Calculated properties

r2SCAN+DMFT at 600 K with a fixed double counting, paramagnetic, with an assumed rate for phonons predicts that FeB-type BMn (Pnma, No. 62) has a paramagnetic ρ_DMFT(600 K) of 89 uOhm cm.